{"compound": "KZnSbSe₃", "space_group": "P2₁/m", "method": "r2SCAN+rVV10", "magnitude of the Zn quadrupole coupling constant [MHz]": 2.59, "frequency of the uppermost Zn NQR line [MHz]": 0.724, "principal EFG component V_zz at the Sb site [×10²¹ V/m²]": -13.6, "η_Q(Sb)": 0.11, "magnitude of the Sb quadrupole coupling constant [MHz]": 179, "frequency of the uppermost Sb NQR line [MHz]": 53.5}
{"compound": "BaPdPtAl5", "space_group": "Imm2", "method": "r2SCAN", "magnitude of the Pd quadrupole coupling constant [MHz]": 16.4, "frequency of the uppermost Pd NQR line [MHz]": 4.70}
{"compound": "Ti₃Fe₃N", "space_group": "Fd-3m", "method": "r2SCAN", "magnitude of the N quadrupole coupling constant [MHz]": 0.080, "frequency of the uppermost N NQR line [MHz]": 0.060}
{"compound": "strontium zirconate", "space_group": "C2/m", "method": "r2SCAN", "magnitude of the Zr quadrupole coupling constant [MHz]": 24.0, "frequency of the uppermost Zr NQR line [MHz]": 6.51}
{"compound": "BiMoO₄Cl", "space_group": "C2/m", "method": "r2SCAN", "magnitude of the Mo quadrupole coupling constant [MHz]": 1.45, "frequency of the uppermost Mo NQR line [MHz]": 0.398, "principal EFG component V_zz at the Cl site [×10²¹ V/m²]": 9.64, "η_Q(Cl)": 0.69, "magnitude of the Cl quadrupole coupling constant [MHz]": 19.0, "frequency of the uppermost Cl NQR line [MHz]": 10.2}
{"compound": "Pr2Ni2In", "space_group": "P4/mbm", "method": "r2SCAN", "magnitude of the In quadrupole coupling constant [MHz]": 118, "frequency of the uppermost In NQR line [MHz]": 19.6}
{"compound": "CsAsF6", "space_group": "R-3", "method": "r2SCAN", "magnitude of the As quadrupole coupling constant [MHz]": 2.11, "frequency of the uppermost As NQR line [MHz]": 1.06, "principal EFG component V_zz at the F site [×10²¹ V/m²]": 19.6, "η_Q(F)": 0.05}
{"compound": "Rb2CrBrCl3", "space_group": "Aea2", "method": "r2SCAN+U+rVV10", "magnitude of the Br quadrupole coupling constant [MHz]": 108, "frequency of the uppermost Br NQR line [MHz]": 54.1}
{"compound": "C18H20N2NiO4", "space_group": "P-1", "method": "r2SCAN+rVV10", "magnitude of the Ni quadrupole coupling constant [MHz]": 78.8, "frequency of the uppermost Ni NQR line [MHz]": 40.0}
{"compound": "RbKUCl6", "space_group": "P-31c", "method": "r2SCAN+U", "magnitude of the K quadrupole coupling constant [MHz]": 1.16, "frequency of the uppermost K NQR line [MHz]": 0.578, "principal EFG component V_zz at the Cl site [×10²¹ V/m²]": 4.10, "η_Q(Cl)": 0.34, "magnitude of the Cl quadrupole coupling constant [MHz]": 8.09, "frequency of the uppermost Cl NQR line [MHz]": 4.12}
{"compound": "PdGa₁₂Al₆", "space_group": "R-3", "method": "r2SCAN", "magnitude of the Al quadrupole coupling constant [MHz]": 5.38, "frequency of the uppermost Al NQR line [MHz]": 1.52}
{"compound": "Sr₂CaNi₉", "space_group": "R-3m", "method": "r2SCAN", "magnitude of the Ca quadrupole coupling constant [MHz]": 3.24, "frequency of the uppermost Ca NQR line [MHz]": 0.695}